[r2SCAN+rVV10] Ti₂MoAl₅ (space group Pmm2): volume of the conventional unit cell (8 atoms) = 123.3 Å³
[vdW-DF-cx] Cu2SiO4 (space group I41/amd) (remark: doubtful): unit-cell volume = 285.4 Å³, number of atoms in the cell = 28
[r2SCAN+rVV10] LiAuTe₄ (space group P2/c): cell volume V = 346.4 Å³, number of formula units Z = 2, volume per atom = 28.87 Å³
[HSE] Ag2MgSiTe4 (space group I-4): unit cell volume (Z = 2) = 501.5 Å³, volume per atom = 31.35 Å³
[r²SCAN] SrSnSiO5 (space group C2/c): conventional cell volume (32 atoms) = 413.4 Å³, volume per atom = 12.92 Å³
[HSE] beta-NbPt₃: unit cell volume = 247.4 Å³, number of formula units Z = 4, volume per atom = 15.46 Å³
[r²SCAN] Hf₃GaC₂ (space group P-3m1): unit cell volume = 89.70 Å³, number of formula units Z = 1, volume per atom = 14.95 Å³
[HSE] Ti₃W₂O₁₂ (space group Pbcn): volume of the conventional unit cell = 1117 Å³, number of atoms in the cell = 68, volume per atom = 16.42 Å³
[PBE+D3] orthorhombic magnesium germanium nitride: cell volume V = 194.6 Å³, number of atoms in the cell = 16
[LDA] WMo₂Cr (space group F-43m): volume of the conventional unit cell (16 atoms) = 226.3 Å³
[r2SCAN+D3(BJ)] Xe (xenon) (space group P6₃/mmc): volume of the unit cell (2 atoms) = 122.4 Å³
[LDA] Ti₆HfSiC₄ (space group P-6m2): volume of the unit cell (12 atoms) = 146.6 Å³
[GGA-PBE] BaPbZrSnO₆ (space group F-43m): unit cell volume (40 atoms) = 584.9 Å³, volume per atom = 14.62 Å³
[rev-vdW-DF2] ordered MnClBr₀.₅I₀.₅ (space group R3m): unit cell volume (hexagonal axes) = 467.3 Å³, number of atoms in the cell = 18
[r²SCAN] Ca₃La₂Ag₉ (space group C222): cell volume V (Z = 2) = 652.1 Å³, volume per atom = 23.29 Å³
[GGA-PBEsol] EuHg₂ (space group P6/mmm): cell volume (3 atoms) = 74.59 Å³
[GGA-PBEsol] RbAu2PSe4 (space group I222): unit cell volume (Z = 2) = 446.9 Å³
[PET-OMat-S (machine-learned potential)] Ta₂NbC₃ (space group C2/m): unit cell volume (24 atoms) = 271.3 Å³
[HSE] RbNbB₂O₆ (space group Pmn2₁): unit-cell volume (20 atoms) = 285.4 Å³, volume per atom = 14.27 Å³
[r²SCAN] α-palladium(II) chloride (space group Pnnm): unit cell volume = 146.9 Å³, number of atoms in the cell = 6
[HSE] MgSbAsO6 (space group P312): unit cell volume = 97.38 Å³, number of atoms in the cell = 9
[r²SCAN] LiCaSi₂ (space group Pnma): unit cell volume = 321.6 Å³, number of atoms in the cell = 16, volume per atom = 20.10 Å³
[r²SCAN] Na₃PSe₄ (sodium tetraselenophosphate) (space group P-42₁c): unit cell volume (16 atoms) = 392.0 Å³
[vdW-DF3-opt1] ordered La₂YSn₀.₅Si₀.₅C (space group I4/mmm): unit cell volume = 509.5 Å³, number of atoms in the cell = 20, volume per atom = 25.47 Å³
[optB88-vdW] SnGe₃O₈ (space group Immm): cell volume = 248.7 Å³, number of formula units Z = 2
[r2SCAN+D3(BJ)-ATM] Nb2Ir2In (space group P4/mbm): unit cell volume (10 atoms) = 173.3 Å³
[r²SCAN] K₂Cd₂Si₂O₇ (space group P-31m): unit cell volume (Z = 1) = 169.4 Å³
[HSE] MgCuZn₂ (space group I4/mmm): conventional cell volume (Z = 2) = 120.4 Å³
[r2SCAN+SOC] CaTaN₂ (space group R-3m): volume of the unit cell (hexagonal axes) = 144.1 Å³, number of formula units Z = 3
[r²SCAN] NaYBi₂MgI₁₂ (space group P312): unit cell volume (17 atoms) = 737.1 Å³
[MACE-MPA-0+D3(BJ) (machine-learned potential)] Na₂BiNbO₆ (space group Fm-3m): unit cell volume (40 atoms) = 545.3 Å³
[r2SCAN+rVV10] TlCu(CO₃)(OH) (space group P6₃/m): volume of the unit cell = 609.6 Å³, number of formula units Z = 6, volume per atom = 12.70 Å³